Q: What does r2SCAN give for Pt3Sn2Sb [Cmcm, no. 63]?
A: The unit cell volume is 490.6 Å³, the number of formula units Z is 4 and the volume per atom is 20.44 Å³.

Task: estimate the PET-OMAD-S (machine-learned potential) result for SnZrS3 [Pnma, no. 62].
Answer: conventional cell volume 462.2 Å³ and number of formula units Z 4

Q: What does r2SCAN+D4 give for AlSbO4 [I-4, no. 82]?
A: The unit-cell volume is 220.0 Å³, the number of atoms in the cell is 12 and the volume per atom is 18.33 Å³.

Q: What does PBEsol give for UIn [P4/mmm, no. 123]?
A: The unit-cell volume is 42.72 Å³ and the number of formula units Z is 1.

Task: estimate the SevenNet-l3i5 (machine-learned potential) result for LaRh2Zn3 [P6/mmm, no. 191].
Answer: unit cell volume 108.5 Å³ and number of atoms in the cell 6

Q: What does PBE give for SrZn2Sb2 [P-3m1, no. 164]?
A: The volume of the unit cell is 139.8 Å³, the number of atoms in the cell is 5 and the volume per atom is 27.97 Å³.

Q: What does LDA give for alpha-MgCl2 (remark: doubtful: it relaxed to a cell whose proportions differ from the given one's by over 8%)?
A: The unit cell volume (hexagonal axes) is 188.3 Å³ and the number of atoms in the cell is 9.

Q: What does r2SCAN give for NaGdI4 [P2/c, no. 13]?
A: The cell volume is 503.0 Å³ and the number of atoms in the cell is 12.

Q: What does PBE give for KAlSi [P4/nmm, no. 129]?
A: The unit cell volume (Z = 2) is 152.7 Å³.

Task: estimate the r2SCAN result for Os2MnSb [Fm-3m, no. 225].
Answer: unit-cell volume 243.0 Å³ and number of atoms in the cell 16

Task: estimate the r2SCAN+rVV10 result for RbNaSn2O3 [R32, no. 155].
Answer: volume of the conventional unit cell (hexagonal axes, 21 atoms) 422.5 Å³

Task: estimate the HSE06 result for Rb2PbI4 [C2/m, no. 12].
Answer: volume of the conventional unit cell (14 atoms) 664.8 Å³